DFT results

## AuOCl in R-3, at 300 K
r2SCAN results
Λ_median of heat-carrying phonons: 75 nm
median vg of heat-carrying phonons: 1.9 km s⁻¹
median τ of heat-carrying phonons: 31 ps